| Compound | Symmetry | Functional | Total spin moment [μB/formula unit] |
|---|---|---|---|
| hexagonal LaAl2 | P6/mmm, #191 | PBEsol | 0.00 |